Calculated properties

Crystal  Space group  Case  Theory  Remark  Result
AlGa5N3P3  Cm, #8  -  r2SCAN+D3(BJ)  -  formation energy -0.38 eV per atom
Ca3CuNi2(PO4)4  C2/c, #15  -  r2SCAN+U  -  nearest neighbours (P–O) 1.51 Å; nearest neighbours (Cu–O) 1.94 Å; nearest neighbours (Ni–O) 1.98 Å; nearest neighbours (Ca–O) 2.28 Å
hexagonal LiO (10-10)/trigonal SnS2 (0001)  -  -  r2SCAN+rVV10 with HSE06 band edges  -  valence offset (film less substrate) 0.901 eV; conduction offset (film less substrate) 2.98 eV
Sr3(BO3)P  P63/mmc, #194  point defect N_O, Δμ at the growth limit of lowest defect ΔH_f  r2SCAN with HSE06 band edges  further charges may be stable  formation energy with Fermi level in mid gap 0.97 eV
Ag2Zn3Al  C2/c, #15  -  DFT (r2SCAN)  -  width of hyperbolic range 0.00 eV; mean interband ε2 from 800 to 2500 nm 58
Tl2FeTiO6  R3, #146  -  r2SCAN+U  -  formation energy -1.69 eV per atom
PaGeSe3  Pmc21, #26  -  r2SCAN+rVV10 shifted to the HSE06 gap  -  refractive index at 589 nm (along a) 3.24; refractive index at 589 nm (along b) 3.34; refractive index at 589 nm (along c) 3.09
YNi7O12  Im-3, #204  -  hybrid DFT (HSE06)  -  computed band gap 0.00 eV